Within MS-B86bl, ordered Hf0.5Ti1.5NiSi2 (space group Amm2, orthorhombic) is found to have a unit cell volume (20 atoms) of 285.4 Å³. Al7 Cu6 Pt1 (space group P2/m, monoclinic) was studied in HSE06 hybrid DFT, where its unit-cell volume equals 189.3 Å³ and its number of formula units Z equals 1. ZrAl3-type MgPd3 was studied in r2SCAN meta-GGA, where its conventional cell volume equals 243.0 Å³ and its number of formula units Z equals 4. chromium niobate (space group Cmmm, orthorhombic) was studied in DFT (PBEsol), where its unit cell volume (12 atoms) equals 127.6 Å³. Within r2SCAN meta-GGA, Ba2Ir2AlIn7 (space group P2/m) is found to have a unit cell volume of 300.0 Å³, a number of atoms in the cell of 12 and a volume per atom of 25.00 Å³. Cd5 Pb1 S4 Se2 (space group P3m1, trigonal) was studied in PET-OMat-S (machine-learned potential), where its conventional cell volume (Z = 1) equals 344.9 Å³. As6 Ge1 Mg3 Si2 (space group P31m, trigonal) was studied in r2SCAN meta-GGA, where its unit cell volume (12 atoms) equals 292.4 Å³ and its volume per atom equals 24.37 Å³. Ge1 Na1 P1 (space group R3m, rhombohedral) was studied in DFT (PBEsol), where its unit cell volume (hexagonal axes, Z = 3) equals 193.2 Å³.